Calculated properties

* Ge2Bi2Se5 (R3m): DFT (LDA) (remark: doubtful: it includes the strain energy of another functional's geometry) energy of formation -0.2 eV/atom
* Ir₂Si₃Te₃ (R-3): DFT-r2SCAN energy of formation -0.4 eV/atom